[r2SCAN+rVV10] GeSiTe3 (space group R-3): cell volume V (hexagonal axes, Z = 6) = 998.4 Å³, volume per atom = 33.28 Å³